First-principles data

Within DFT-r2SCAN, HfV6Mn2 (C2/m, No. 12) is found to have a cell volume V of 241.2 Å³, a number of formula units Z of 2 and a volume per atom of 13.40 Å³.
Within DFT-r2SCAN, Zr3InB4 (Pmmm, No. 47) is found to have a cell volume V (Z = 1) of 105.4 Å³ and a volume per atom of 13.17 Å³.
Within DFT-PBEsol, WMn (R-3m, No. 166) (remark: not the ground state) is found to have a cell volume V (hexagonal axes) of 81.50 Å³ and a number of atoms in the cell of 6.
Hf3Co4Ni2Si6 (F222, No. 22) was studied in PET-OMat-S (machine-learned potential), where its cell volume V equals 804.5 Å³, its number of formula units Z equals 4 and its volume per atom equals 13.41 Å³.